First-principles data

According to r2SCAN, La2 O4 Sr1 (space group Pnma, #62) (at 300 K) has a heat-carrier mean free path (median) of 4.8 nm, a median velocity of the phonons responsible for heat conduction of 2.2 km/s and a median phonon scattering time for heat-carrying modes of 2.4 ps.
According to r2SCAN+U, Ba3NiRu2O9 (space group P63/mmc) (at 300 K) has a heat-carrier mean free path (median) of 25 nm, a median velocity of the phonons responsible for heat conduction of 2.7 km/s and a median phonon scattering time for heat-carrying modes of 9.4 ps.
According to r2SCAN, ordered Hg₀.₅Cd₀.₅O (space group C2/m, #12) (at 600 K) has a heat-carrier mean free path (median) of 25 nm, a median velocity of the phonons responsible for heat conduction of 2.2 km/s and a median phonon scattering time for heat-carrying modes of 12 ps.
At the r2SCAN level, NaSm3GeS7 (space group P63) (at 600 K) shows a heat-carrier mean free path (median) of 22 nm, a median velocity of the phonons responsible for heat conduction of 2.6 km/s and a median phonon scattering time for heat-carrying modes of 7.4 ps.
According to r2SCAN, Cu3TaTe2S2 (space group Cmm2) (at 300 K) has a heat-carrier mean free path (median) of 67 nm, a median velocity of the phonons responsible for heat conduction of 1.8 km/s and a median phonon scattering time for heat-carrying modes of 37 ps.
At the r2SCAN+U level, Mn2 O6 Sr3 (space group R3̄c, #167) (at 300 K) shows a heat-carrier mean free path (median) of 32 nm, a median velocity of the phonons responsible for heat conduction of 3.4 km/s and a median phonon scattering time for heat-carrying modes of 7.8 ps.
At the r2SCAN level, Al2 Ga4 O9 (space group P3̄c1, #165) (at 600 K) shows a heat-carrier mean free path (median) of 31 nm, a median velocity of the phonons responsible for heat conduction of 4.5 km/s and a median phonon scattering time for heat-carrying modes of 6.8 ps.
At the r2SCAN level, Al1 Mn1 S4 Zn1 (space group Imma, #74) (at 600 K) shows a heat-carrier mean free path (median) of 29 nm, a median velocity of the phonons responsible for heat conduction of 3.5 km/s and a median phonon scattering time for heat-carrying modes of 8.3 ps.